First-principles data

Calculations on Ni$_{2}$PtSe$_{6}$ (C2/m) with r2SCAN+rVV10 yield an unscreened free-carrier plasma energy ħω_p of 3.54 eV, a minimum unscreened ħω_p over polarizations of 3.38 eV, a lowest plasmon energy of 21.37 eV, a localized surface plasmon resonance quality factor −ε$_{1}$/ε$_{2}$ at 633 nm of 0.02, a solar absorptance of an opaque sample of 42 % and a fraction of daylight transmitted by a 10-nm-thick film of 21 %. Calculations on Li2SiSeS2 (Cc) with HSE06 yield a ΔH$_{f}$ of -1.12 eV per atom. Calculations on ordered Ta$_{0.5}$Nb$_{0.5}$Fe$_{2}$ (F$\bar{4}$3m) with r²SCAN yield a Ta 5d contribution to N(E$_{F}$) in states per eV per Ta atom of 1.43, a Nb 4d contribution to N(E$_{F}$) in states per eV per Nb atom of 1.86 and a Fe 3d contribution to N(E$_{F}$) in states per eV per Fe atom of 0.62. Calculations on Pd$_{3}$BBi (Pm$\bar{3}$m) with r²SCAN yield a dip position in the reflection spectrum of 670 nm and a reflectivity at the dip wavelength of 38 %.